First-principles data

[r²SCAN+rVV10] HgAg2SeBr2 in Cmc2_1, no. 36: ΔH_f = -0.36 eV per atom
[r²SCAN+D3(BJ)] C8H7NTe2 in P2_1, no. 4: ΔH_f = 0.11 eV per atom